Simulation summary

Within r2SCAN+U+rVV10, Cs$_2$FeCl$_4$ (space group I4/mmm) is found to have an elastic constant C$_{11}$ of 42.6 GPa, an elastic constant C$_{12}$ of 12.9 GPa, an elastic constant C$_{13}$ of 13.0 GPa, an elastic constant C$_{33}$ of 46.3 GPa, an elastic constant C$_{44}$ of 2.3 GPa and an elastic constant C$_{66}$ of 16.4 GPa.